Formula; Space group; System; Method; Remark; Result; observed
GaPdRh; I4mm; cobalt atom occupying a palladium lattice site, 1 in 9; r2SCAN meta-GGA; -; "mean density of states in a window of roughly ±0.4 eV centred on E_F 0.613 states/eV per atom; spin polarization near E_F -7.67 %; net μ_spin per cell 2.27 Bohr magnetons; largest single-site spin moment (m_max) 1.986 Bohr magnetons"; -
WMoZr2Se8; Pm; 1 + 1 superlattice; LDA (VWN); -; mean density of states in a window of roughly ±0.4 eV centred on E_F 0.584 states/eV per atom; -
Pt2LuSi2; P4/nmm; neutral lutetium interstitial, 30-atom cell; r2SCAN+SOC; -; mean density of states in a window of roughly ±0.4 eV centred on E_F 0.323 states/eV per atom; -
Au9VNb2; P-3m1; -; r2SCAN meta-GGA; doubtful: two programs disagree under PBEsol; mean density of states in a window of roughly ±0.4 eV centred on E_F 0.800 states/eV per atom; -
Hf2As; P31m; lead atom occupying an arsenic lattice site (site 1 of 2), 1 in 9; optPBE-vdW; -; mean density of states in a window of roughly ±0.4 eV centred on E_F 0.662 states/eV per atom; -
Nb4Cu3; Cmmm; Co substituting for Cu, 1 in 12; r2SCAN meta-GGA; -; mean density of states in a window of roughly ±0.4 eV centred on E_F 0.878 states/eV per atom; -
InNb2; I4/mmm; tantalum atom occupying a niobium lattice site, 1 in 18; r2SCAN+rVV10; -; mean density of states in a window of roughly ±0.4 eV centred on E_F 0.796 states/eV per atom; -
In2NiIrMg4; P-6m2; -; rMS-RPBEl; -; mean density of states in a window of roughly ±0.4 eV centred on E_F 0.473 states/eV per atom; -
PtFe; Pmma; -; DFT (PBEsol); -; "mean density of states in a window of roughly ±0.4 eV centred on E_F 0.832 states/eV per atom; largest single-site spin moment (m_max) 2.785 Bohr magnetons"; PtFe (CuAuI type, P4/mmm): ordered moment = 2.8 μB (for Fe, 300 K, ordered, moment parallel to c, neutron diffraction)
W2V6Ti3Ta; R3m; -; r2SCAN+SOC; -; mean density of states in a window of roughly ±0.4 eV centred on E_F 1.470 states/eV per atom; -
ZnMgBa2Ge2; C2/m; -; HSEsol; -; mean density of states in a window of roughly ±0.4 eV centred on E_F 0.161 states/eV per atom; -
Ti2MgC; R-3m; neutral vacancy on the magnesium sublattice, 28-atom cell; HSE06 hybrid DFT; doubtful: the average over energy may be far from the value at the Fermi level itself, and can even change the other way; mean density of states in a window of roughly ±0.4 eV centred on E_F 0.341 states/eV per atom; -
TiLaO3; R-3c; -; DFT-LDA; -; mean density of states in a window of roughly ±0.4 eV centred on E_F 0.446 states/eV per atom; -
Cd3YLa2; P-3m1; -; SCAN; -; mean density of states in a window of roughly ±0.4 eV centred on E_F 0.948 states/eV per atom; -
ZrTa2Ir9; P4/mmm; neutral Ir-on-Ta antisite, 24-atom cell; HSE06 hybrid DFT; -; mean density of states in a window of roughly ±0.4 eV centred on E_F 0.455 states/eV per atom; -
C14 Co2Ta; -; +1% biaxial strain in the (0001) plane, other dimensions held; mBEEF; -; mean density of states in a window of roughly ±0.4 eV centred on E_F 1.307 states/eV per atom; -
SnRh4Y2Mg2Si3; P-1; P-1 order with 42% unlike pairs; HISS; -; mean density of states in a window of roughly ±0.4 eV centred on E_F 0.331 states/eV per atom; -
Zr3GeP; Cmcm; -; r2SCAN meta-GGA; -; mean density of states in a window of roughly ±0.4 eV centred on E_F 0.568 states/eV per atom; -
InTi2N; P63/mmc; -; r2SCAN-L; -; mean density of states in a window of roughly ±0.4 eV centred on E_F 0.541 states/eV per atom; -
Nb2Ta3V2C7; R3m; oxygen atom occupying a carbon lattice site (site 3 of 7), 4.76% O; HSE12s; -; mean density of states in a window of roughly ±0.4 eV centred on E_F 0.284 states/eV per atom; -
Ni5Ge3; P63/mcm; antimony atom occupying a germanium lattice site, 1 in 12; HISS; -; mean density of states in a window of roughly ±0.4 eV centred on E_F 0.221 states/eV per atom; -
TaNbRu3; I4mm; -; r2SCAN meta-GGA; -; "mean density of states in a window of roughly ±0.4 eV centred on E_F 0.634 states/eV per atom; energy relative to the ordered Cmcm structure -0.472 meV/atom"; -
CuZr4Mg; P4/mmm; gold atom occupying a magnesium lattice site, 1 in 4; BLYP; -; mean density of states in a window of roughly ±0.4 eV centred on E_F 0.901 states/eV per atom; -
AuSc4Se3; P2/c; neutral selenium-on-scandium antisite defect (next to 1 Au and 5 Se), 32-atom cell; HSE06 hybrid DFT; -; mean density of states in a window of roughly ±0.4 eV centred on E_F 0.371 states/eV per atom; -
Zr2CN; P4/mmm; 1 + 1 superlattice; HSE03; -; mean density of states in a window of roughly ±0.4 eV centred on E_F 0.211 states/eV per atom; -
Mg4ZnSiAl4; Pmma; 2 + 2 superlattice; r2SCAN meta-GGA; -; mean density of states in a window of roughly ±0.4 eV centred on E_F 0.355 states/eV per atom; -
MnIr; P4/mmm; +0.5% biaxial strain in the (001) plane; DFT-LDA; -; "mean density of states in a window of roughly ±0.4 eV centred on E_F 0.992 states/eV per atom; largest single-site spin moment (m_max) 1.595 Bohr magnetons; magnetocrystalline anisotropy per atom (positive favours an easy axis over an easy plane) 0.304 meV/atom; MAE density (easy axis if positive) 3.948 MJ/m³; element-resolved orbital moment for the most magnetic element 0.041 Bohr magnetons; strain energy per atom 1.044 meV/atom"; -
CoFeMn2N4; I-4; magnesium atom occupying a manganese lattice site (site 1 of 2), 1 in 8; HISS; -; mean density of states in a window of roughly ±0.4 eV centred on E_F 0.269 states/eV per atom; -
YGe; P21/m; -; DFT (PBEsol); -; "mean density of states in a window of roughly ±0.4 eV centred on E_F 0.511 states/eV per atom; frequency of the highest optical mode at Γ in the computed cell 213.9 1/cm"; -
InAu2Ca; I4/mmm; -; GAM; -; "mean density of states in a window of roughly ±0.4 eV centred on E_F 0.392 states/eV per atom; frequency of the highest optical mode at Γ in the computed cell 197.3 1/cm"; -
Sn4V4ZrHf3; Amm2; -; r2SCAN meta-GGA; -; "mean density of states in a window of roughly ±0.4 eV centred on E_F 0.630 states/eV per atom; frequency of the highest optical mode at Γ in the computed cell 279.3 1/cm"; -
Sb4MnSe8; R-3m; +2.4% biaxial strain in the (0001) plane; DFT (PBEsol); -; "mean density of states in a window of roughly ±0.4 eV centred on E_F 0.416 states/eV per atom; spin polarization near E_F 14.26 %; largest single-site spin moment (m_max) 3.749 Bohr magnetons; strain energy per atom 7.136 meV/atom; half-trace of the in-plane stress tensor (compression negative) 1.891 GPa"; -